Computed values

Within r2SCAN, Y2PtZrO6 (space group Cm) is found to have a unit cell volume of 270.2 Å³ and a number of atoms in the cell of 20. Within r²SCAN+rVV10, PuCl2F (space group R3m) is found to have a volume of the conventional unit cell (hexagonal axes, Z = 3) of 272.9 Å³. Within PET-MAD-S 1.6 (machine-learned potential), Sn4Ge3Si5 (space group Cm) is found to have a unit cell volume of 643.9 Å³, a number of formula units Z of 2 and a volume per atom of 26.83 Å³. MoGeSi (space group Fdd2) was studied in PBEsol, where its conventional cell volume equals 337.5 Å³, its number of formula units Z equals 8 and its volume per atom equals 14.06 Å³. Within r2SCAN, Cd4OS3 (space group Pmn2_1) is found to have a unit-cell volume of 363.7 Å³, a number of atoms in the cell of 16 and a volume per atom of 22.73 Å³. TmNi2B2C (space group I4/mmm) was studied in PET-OMat-S (machine-learned potential), where its unit-cell volume equals 127.9 Å³ and its number of atoms in the cell equals 12. Within r2SCAN, Na4CeY3S8 (space group R-3m) is found to have a unit cell volume (hexagonal axes) of 1115 Å³ and a number of atoms in the cell of 48. wolframite-type ScTaO4 (space group P2/c) was studied in PBEsol, where its unit cell volume (Z = 2) equals 139.2 Å³. zinc-blende MgTe was studied in PET-OMAD-S (machine-learned potential), where its unit cell volume (Z = 4) equals 266.8 Å³. Within MACE-MPA-0 (machine-learned potential), ZrTaN2 (space group P-3m1) is found to have a unit-cell volume of 46.50 Å³ and a number of atoms in the cell of 4. FrRb3Se2 (space group P-4m2) was studied in PBEsol, where its unit cell volume (6 atoms) equals 264.7 Å³ and its volume per atom equals 44.12 Å³. Sc37Si30S7 (space group C2/m) was studied in r2SCAN, where its volume of the conventional unit cell equals 2799 Å³ and its number of formula units Z equals 2.